## Pd3Co2AgIn2 (R3m)
PBEsol+DMFT results
largest lasting magnetic moment of any d shell in the paramagnetic regime: 1.928 Bohr magnetons
largest unscreened (instantaneous) d-shell local moment: 1.997 Bohr magnetons

## Hf3NbC3N (Amm2)
PBEsol+DMFT results
largest lasting magnetic moment of any d shell in the paramagnetic regime: 0.023 Bohr magnetons
largest unscreened (instantaneous) d-shell local moment: 1.646 Bohr magnetons
quasiparticle mass renormalisation: 1.027